AgMgAsO4 [#82], Ag vacancy defect, in equilibrium with the phases into which the crystal would decompose by r2SCAN with HSE06 band edges (remark: further charges may be stable) → formation energy in the 0 charge state with the Fermi level at the valence band maximum 0.78 eV, formation energy in the -1 charge state with the Fermi level at the valence band maximum 2.52 eV
hexagonal Li3P, N at the P position, in the growth that favours it most by r2SCAN with HSE06 band edges → formation energy in the 0 charge state with the Fermi level at the valence band maximum 0.66 eV
AgZnGaS3 [Cm], S vacancy, site 2a at 0.5 0 0.7, in the growth that favours it most by r2SCAN with HSE06 band edges (remark: further charges may be stable) → formation energy in the +2 charge state with the Fermi level at the valence band maximum 0.77 eV, formation energy in the 0 charge state with the Fermi level at the valence band maximum 1.45 eV
half-Heusler HfNiSn [F-43m], Ga on Sn's site, in the growth that favours it most by r2SCAN with HSE06 band edges → formation energy in the 0 charge state with the Fermi level at the valence band maximum 0.63 eV, formation energy in the -1 charge state with the Fermi level at the valence band maximum 0.67 eV
AgInW2O8 [#13], O vacancy defect, site 4g at 0.15 0.13 0.62, in the growth that favours it most by r2SCAN with HSE06 band edges → formation energy in the +2 charge state with the Fermi level at the valence band maximum -0.64 eV, formation energy in the +1 charge state with the Fermi level at the valence band maximum 1.28 eV, formation energy in the 0 charge state with the Fermi level at the valence band maximum 3.81 eV, formation energy in the -1 charge state with the Fermi level at the valence band maximum 6.57 eV
LaYZn2As2O2 [#99], C at the As position, site 1b at 0.5 0.5 0.8, in the growth that favours it most by r2SCAN with HSE06 band edges → formation energy in the 0 charge state with the Fermi level at the valence band maximum 3.59 eV, formation energy in the -1 charge state with the Fermi level at the valence band maximum 3.60 eV
Cu2InGaO4 [#164], In vacancy defect, in the growth that favours it most by r2SCAN with HSE06 band edges (remark: further charges may be stable) → formation energy in the -2 charge state with the Fermi level at the valence band maximum 5.28 eV, formation energy in the -3 charge state with the Fermi level at the valence band maximum 6.42 eV
CoAsS [#31], O at the S position, in the growth that favours it most by r2SCAN with HSE06 band edges → formation energy in the 0 charge state with the Fermi level at the valence band maximum 1.11 eV
BaAl2O(BO3)2 [#155], F at the O position, site 3b at 0 0 0.5, in the growth that favours it most by r2SCAN with HSE06 band edges → formation energy in the +1 charge state with the Fermi level at the valence band maximum -2.92 eV, formation energy in the 0 charge state with the Fermi level at the valence band maximum 2.65 eV, formation energy in the -1 charge state with the Fermi level at the valence band maximum 7.97 eV
ordered Sc2Se0.5S2.5 [#12], N at the S position, site 4i at 0.34 0 0.67, in the growth that favours it most by r2SCAN with HSE06 band edges → formation energy in the +1 charge state with the Fermi level at the valence band maximum 1.35 eV, formation energy in the -1 charge state with the Fermi level at the valence band maximum 2.48 eV
TiSnO4 [#8], Sb at the Sn position, site 2a at 0.68 0 0.65, in the growth that favours it most by r2SCAN with HSE06 band edges → formation energy in the +1 charge state with the Fermi level at the valence band maximum -3.00 eV, formation energy in the -1 charge state with the Fermi level at the valence band maximum 3.76 eV
2H-MoS2, Zr at the Mo position, in the growth that favours it most by r2SCAN+rVV10 with HSE06 band edges → formation energy in the +1 charge state with the Fermi level at the valence band maximum 2.51 eV, formation energy in the 0 charge state with the Fermi level at the valence band maximum 1.65 eV, formation energy in the -1 charge state with the Fermi level at the valence band maximum 2.00 eV, formation energy in the -2 charge state with the Fermi level at the valence band maximum 2.77 eV
cubic antiperovskite Sr3BiN, Bi-on-N antisite defect, in the growth that favours it most by r2SCAN+rVV10 with HSE06 band edges → formation energy in the +2 charge state with the Fermi level at the valence band maximum 3.88 eV, formation energy in the +1 charge state with the Fermi level at the valence band maximum 3.87 eV, formation energy in the 0 charge state with the Fermi level at the valence band maximum 4.03 eV
1:2 ordered perovskite Ba3MgTa2O9, Ba vacancy defect, site 2d at 1/3 2/3 0.34, in the growth that favours it most by r2SCAN with HSE06 band edges (remark: further charges may be stable) → formation energy in the +2 charge state with the Fermi level at the valence band maximum 3.31 eV, formation energy in the 0 charge state with the Fermi level at the valence band maximum 4.17 eV, formation energy in the -1 charge state with the Fermi level at the valence band maximum 4.37 eV, formation energy in the -2 charge state with the Fermi level at the valence band maximum 5.25 eV
Sr3ZnPtO6 [R-3c], N on O's site, in the growth that favours it most by r2SCAN with HSE06 band edges → formation energy in the 0 charge state with the Fermi level at the valence band maximum 3.56 eV, formation energy in the -1 charge state with the Fermi level at the valence band maximum 5.42 eV
Ba4TiN4 [#2], Si at the N position, site 2i at 0.08 0.64 0.14, in equilibrium with the phases into which the crystal would decompose by r2SCAN with HSE06 band edges → formation energy in the +2 charge state with the Fermi level at the valence band maximum 3.81 eV, formation energy in the +1 charge state with the Fermi level at the valence band maximum 4.52 eV, formation energy in the 0 charge state with the Fermi level at the valence band maximum 5.37 eV, formation energy in the -1 charge state with the Fermi level at the valence band maximum 6.21 eV